Calculated properties

r2SCAN+U predicts that a (121)-oriented surface of mariinskite (beryllium chromite) has a surface ionization potential of 5.6 eV.
DFT-r2SCAN gives Ba3 In2 Pd4 in C2/m, #12 an elastic constant C$_{44}$ of 20.9 GPa, an elastic constant C$_{55}$ of 15.1 GPa, an elastic constant C$_{66}$ of 14.3 GPa, an elastic constant C$_{15}$ of -4.1 GPa, an elastic constant C$_{25}$ of 1.5 GPa and an elastic constant C$_{35}$ of 3.6 GPa.
DFT-r2SCAN gives Mg3 Ni8 Zr1 in R3m, #160 a bulk modulus of 151 GPa.
DFT-r2SCAN predicts that BaMnZnF6 in P312 has a formation energy of -3.2 eV/atom.
DFT-HSE06 predicts that the P$_\text{Si}$-F$_\text{O}$ associate in sinoite (disilicon dinitride oxide) (remark: the host may rearrange around F_O(0)) has a pairing energy for neutral pair from neutral constituents (> 0 is attractive) of 4.32 eV.
DFT-r2SCAN gives Pb1 Pd1 Pr1(0001) surface in P-62m, #189 (outermost layer Pr$_{3}$Pd, subsurface Pd$_{2}$Pb$_{3}$) an E$_{vac}$ − E$_{F}$ of 2.9 eV.
DFT-r2SCAN predicts that Sr$_{2}$Ga$_{2}$F$_{10}$·H$_{2}$O in Cmce, #64 has an electron effective mass m* of 0.60 m_e.
Stillinger-Weber (force field) gives Cd2 Hg2 S3 Te1 in Pm, #6 a mean atomic volume of 27 Å³/atom.
DFT-HSE06 gives F$_\text{Se}$ in Cu1 F1 Se1 Sr1 in P4/nmm, #129 a (+/-) transition level above the valence band of 1.14 eV and a (+/-) transition level below the conduction band of 1.34 eV.
PBEsol+DMFT gives MnRuIrGe in F-43m a long-time d-shell moment in the paramagnet (maximum over sites) of 3.590 μ_B and a maximum equal-time d-shell moment of 3.747 μ_B.
DFT-PBEsol predicts that N2 Tl1 V1 in Fd-3m, #227 has a lowest optical-branch frequency at the BZ center (negative for an imaginary mode) of -159.7 cm^-1 and an optical birefringence (extraordinary minus ordinary) of 0.000.
DFT-r2SCAN gives BiNiO$_{3}$ (bismuth nickel oxide) in P2$_{1}$/c, #14 a shear modulus of 69 GPa and a Young modulus of 179 GPa.
DFT-HSE06 gives Ba2 Nb1 O6 Ta1 in Fm-3m, #225 a highest Nb on-site moment magnitude within atom-centered spheres of 0.48 μ_B.
DFT-r2SCAN gives ZnNi2Se3 in P-3m1 an optical dielectric constant (real part, 633 nm) of 1.1 and an ε$_{2}$ at 633 nm of 24.
DFT-r2SCAN gives NbIrSi in Pnma an rms atomic displacement of niobium per Cartesian direction at 298 K of 0.058 Å, an rms atomic displacement of iridium per Cartesian direction at 298 K of 0.052 Å and an rms atomic displacement of silicon per Cartesian direction at 298 K of 0.059 Å.
r2SCAN with HSE06 band edges predicts that C on O's site in Y3ONS2 in C2/m (remark: further charges may be stable) has a ZPL (h⁺ capture at q = -1) of 1.86 eV, a relaxation energy E$_{rel}$ (hole capture, initial charge -1) of 0.54 eV, a ⟨ħω⟩ (h⁺ capture, initial q = -1) of 44 meV, a lower bound on the electron–phonon coupling strength (Huang–Rhys S) for hole capture at defect charge -1 of 12.2, a crossing-point barrier for nonradiative multiphonon hole capture by the center in charge state -1 of 0.81 eV and an E$_{em}$ (radiative h⁺ capture, initial charge -1) of 1.32 eV.